Calculated properties

Ca2HgAl (space group Fm-3m) / DFT (r2SCAN) / ρ: 4.86 g/cc / formation energy ΔEcp relative to the most competing phases: 62 meV/atom / cohesive energy (E_coh): 2.45 eV per atom / DOS(EF): 0.55 per eV per atom
FeCo3Si2 (space group C2/m), 7.5 GPa / hybrid DFT (HSE06) (remark: doubtful) / calculated VBM–CBM gap: 0.00 eV
PdCuZn (space group I4mm) / DFT (r2SCAN) / Vzz(Pd): 1.32 ×10²¹ V/m² / (Vxx − Vyy)/Vzz at the Pd site: 0.00 / magnitude of e²qQ/h at the Pd site: 21.1 MHz / highest-frequency Pd NQR line: 6.34 MHz / Vzz(Cu): -0.88 ×10²¹ V/m² / (Vxx − Vyy)/Vzz at the Cu site: 0.00
BaCa2Sb2 (space group P-3m1) / HSE06 with spin–orbit coupling / Seebeck coefficient S (undoped, DOS scattering, 900 K): -567 μV/K